Calculated properties

formula & symmetry & case & theory & remark & result \\
\hline
Ti₃Pd₂Al₃ & Immm, No. 71 & - & r2SCAN meta-GGA & - & interband ε2 (3 eV) 14; interband ε2 (5 eV) 9.7 \\
KIn₅Br₆ & C2/m, No. 12 & - & r²SCAN+rVV10 & - & calculated band gap 1.7 eV \\
C₁₈H₁₆BrFO₂ & P1, No. 1 & - & r²SCAN+rVV10 & - & energy above hull 222 meV/atom; cohesive energy 5.00 eV/atom; density 1.57 g/cm³ \\
KSnO(PO4) & Pna21 & interstitial Sn & r²SCAN with HSE06 band edges & further charges may be stable & unpaired electrons (charge +3) 1; unpaired electrons (charge +2) 0.00; unpaired electrons (charge 0) 0.00 \\